First-principles data

PbCl2-type thorium disulfide (Pnma)
functional: DD-r²SCANH with spin-orbit coupling
calculated bandgap energy: 1.90 eV

Rb$_3$CuO$_2$ (P4$_2$/mnm)
functional: HSE06
calculated bandgap energy: 3.05 eV